First-principles data

Task: estimate the HSE06 result for K migration by the interstitial mechanism in MoS2 (P63/mmc) (bulk 2H, charge +1) (remark: r2SCAN's barrier changed by -0.35 eV from the smaller supercell to the larger, so it may not be converged in the cell's size).
Answer: migration energy barrier E_m parallel to the (0 0 1) plane 1.32 eV